DFT results

According to r²SCAN, Ag₆ZnSn [Pmm2] has an electrical resistivity at 300 K of 10.0 μΩ·cm.